Simulation summary

LDA predicts that MoIrCuAl6 (space group I4mm) has a volume of the unit cell of 296.6 Å³ and a number of atoms in the cell of 18.
r²SCAN+rVV10 gives nitrosonium hexafluoroarsenate ((NO)(AsF₆)) (space group I2₁3, No. 199) a unit cell volume of 889.9 Å³ and a number of formula units Z of 8.
SevenNet-0 (machine-learned potential) predicts that ZnPt₂Co (space group P4mm, No. 99) has a unit cell volume of 55.91 Å³ and a number of formula units Z of 1.
GGA-PBE gives W₂Nb₂C₃ (space group I4/mmm, No. 139) a unit cell volume of 169.9 Å³ and a number of formula units Z of 2.